First-principles data

PtS2 (platinum sulfide) (space group Fd-3m) by PET-OMat-S (machine-learned potential) → conventional cell volume 1033 Å³, number of formula units Z 16
ZnAsS3 (space group C2/m) by PBEsol+D3(BJ) → unit-cell volume (Z = 4) 382.6 Å³
BiLu2SbO8 (space group C2) by r²SCAN → cell volume V 296.3 Å³, number of formula units Z 2
AlBN2 (space group P3m1) by PBEsol → unit cell volume 32.81 Å³, number of atoms in the cell 4
Na3Pr2YO6 (sodium praseodymium yttrium oxide) (space group C2/c) by r2SCAN+rVV10 → unit-cell volume (Z = 8) 1422 Å³
YPrNBr3 (space group C2/m) by r2SCAN+rVV10 → unit cell volume 650.4 Å³, number of formula units Z 4
Li-Cd compound LiCd2 (space group P6/mmm) by PBEsol → unit-cell volume (Z = 1) 59.63 Å³
Ti-W compound TiW5 (space group C2/m) by PBEsol → unit cell volume 186.9 Å³, number of formula units Z 2
Ti-W-Mn compound TiW8Mn (space group R-3m) by r²SCAN → conventional cell volume (hexagonal axes, Z = 3) 468.0 Å³
Co2Ca3Si4O14 (space group C2/c) by r2SCAN+U → conventional cell volume (92 atoms) 1075 Å³
H-phase AlTi2C by PBEsol → cell volume (8 atoms) 109.4 Å³, volume per atom 13.68 Å³
PdGaSn (space group F-43m) by PET-OMAD-S (machine-learned potential) → unit cell volume (Z = 4) 235.4 Å³
SrCaPtCu (space group F-43m) by SG4 → unit-cell volume 362.8 Å³, number of formula units Z 4
Ba3SrZn3F14 (barium strontium zinc fluoride) (space group P31m) by r²SCAN → unit-cell volume (Z = 1) 311.9 Å³, volume per atom 14.85 Å³
LaPtSi (lanthanum platinum silicide) (space group I4_1md) by PET-OMat-S (machine-learned potential) → unit cell volume 268.6 Å³, number of formula units Z 4
PbSb2O6 (space group P-31m) by MACE-MPA-0 (machine-learned potential) → cell volume V (Z = 1) 137.6 Å³
Sr3As4S9 (space group Pna2_1) by r²SCAN → unit cell volume (Z = 4) 1578 Å³
Cu3Al5 (space group Pm) by EAM (force field) → volume of the unit cell 107.7 Å³, number of atoms in the cell 8
InFeB2O6 (space group R-3) by MACE-MPA-0 (machine-learned potential) (remark: not the ground state) → cell volume (hexagonal axes, 30 atoms) 300.9 Å³
ScBN2 (space group P3m1) by WC → cell volume V 40.05 Å³, number of formula units Z 1
SiC (space group P-6m2) by r2SCAN+rVV10 → cell volume V 56.04 Å³, number of atoms in the cell 4, volume per atom 14.01 Å³
CaAlTiN3 (space group P21) by HSE06 → conventional cell volume (Z = 2) 156.1 Å³
chalcopyrite ZnGeAs2 (space group I-42d) by LDA → volume of the conventional unit cell (Z = 4) 354.0 Å³
K4Ag3SnF14 (potassium silver tin fluoride) (space group R-3m) by r²SCAN → unit cell volume (hexagonal axes, Z = 3) 1124 Å³
MgCd2S2Se (space group P3m1) by PBEsol → cell volume 151.2 Å³, number of atoms in the cell 6
Sc2Pt2In3Al (space group Cm) by r²SCAN → volume of the conventional unit cell 315.8 Å³, number of atoms in the cell 16
ThTe4 (space group P4/nmm) by rev-vdW-DF2 → unit cell volume 319.1 Å³, number of formula units Z 2, volume per atom 31.91 Å³
cubic GaP by PBE0 → unit cell volume 163.0 Å³, number of formula units Z 4
In4Se3S (space group P3m1) by PBE+D3(BJ) → unit cell volume 229.6 Å³, number of atoms in the cell 8, volume per atom 28.71 Å³
CaKSCl (space group Pnma) by r²SCAN → unit cell volume (Z = 4) 459.2 Å³, volume per atom 28.70 Å³
Mg-Sc compound Mg3Sc (space group P6_3/mmc) by rev-vdW-DF2 (remark: doubtful: the cell isn't fully relaxed) → unit cell volume 184.8 Å³, number of formula units Z 2, volume per atom 23.10 Å³
InScCu2Sr4O6Se2 (space group P2_1/m) by r²SCAN → volume of the unit cell (32 atoms) 530.2 Å³